DFT results

crystal; symmetry; functional; plasma energy [eV]; root mean square Fermi speed [×10⁶ m/s]; states of both spins at Fermi level [per eV per atom]; electron phonon coupling lambda; transport electron phonon coupling; phonon energy below which half of the transport coupling lies [meV]
Ir3Mo; P63/mmc, no. 194; PBEsol + SOC; 5.1; 0.49; 0.58; 0.37; 0.38; 19
BIrPd; Fdd2, no. 43; DFT-r2SCAN; 3.4; 0.36; 0.41; 0.38; 0.37; 13